formula & symmetry & functional & isochoric heat capacity C$_V$ at T = 50 K [J/(mol K)] & isochoric heat capacity C$_V$ at T = 100 K [J/(mol K)] & isochoric heat capacity C$_V$ at T = 200 K [J/(mol K)] & isochoric heat capacity C$_V$ at T = 298 K [J/(mol K)] & isochoric heat capacity C$_V$ at T = 600 K [J/(mol K)] & isochoric heat capacity C$_V$ at T = 1000 K [J/(mol K)] \\
\hline
monoclinic Cu(BF$_4$)F & #15 & r²SCAN & 33.6 & 65.1 & 102.9 & 125.3 & 156.1 & 167.3 \\
monoclinic In$_3$AsS$_3$ & #8 & r²SCAN+rVV10 & 60.2 & 105.0 & 148.4 & 161.7 & 170.8 & 173.6 \\
Sr4BiO7 & P21 & r²SCAN & 61 & 140 & 223 & 258 & 287 & 295 \\
3R-Lu$_2$CCl$_2$ & - & r²SCAN+rVV10 & 28.5 & 67.0 & 99.0 & 111.0 & 121.0 & 123.5 \\